Task: estimate the r2SCAN meta-GGA result for CaCuSn3 (Cmmm, No. 65).
Answer: R at λ = 450 nm 58 %, R at λ = 550 nm 60 %, R at λ = 633 nm 62 % and R at λ = 650 nm 62 %

Q: What does r2SCAN+U give for Ba2Sr6MnTi7O22 (Cmm2)?
A: The volume per atom is 12.9 A^3/atom.

Task: estimate the HSE06 hybrid DFT result for Ba2CaH6 (P-3m1, No. 164).
Answer: calculated min. direct gap 3.445 eV

Task: estimate the r2SCAN meta-GGA result for Rh5Cu (P4/mmm) (at 12 GPa) (remark: without LO-TO splitting).
Answer: ω_max(Γ) 279 cm-1